DFT results

| formula | space group | method | result |
|---|---|---|---|
| Y4N3Br | P3m1 | r2SCAN+rVV10 | intraband plasma frequency for a-axis polarisation 3.03 eV; plasma frequency for light polarized along b 3.03 eV; plasma frequency along the c axis 1.77 eV; max. eigenvalue of the ωp tensor 3.03 eV |
| BaRuB | P4/nmm | DFT (r2SCAN) | intraband plasma frequency for a-axis polarisation 3.03 eV; plasma frequency for light polarized along b 3.03 eV; plasma frequency along the c axis 0.74 eV |
| Cs2BiHgI6 | P21/c | r2SCAN+rVV10 | intraband plasma frequency for a-axis polarisation 2.38 eV; plasma frequency for light polarized along b 2.41 eV; plasma frequency along the c axis 1.99 eV; max. eigenvalue of the ωp tensor 2.41 eV |